DFT results

formula & symmetry & functional & minimum first-shell coordination distance d$_{min}$ of O [Å] & maximum first-shell O–neighbour separation r$_{max}$ [Å] \\
\hline
La2YCu3O6 & C2/m & GGA-PBEsol & 1.795 & 1.803 \\